PtSSe [C2/m] / HSE06+D3 / mean spacing of the layers 5.215 Å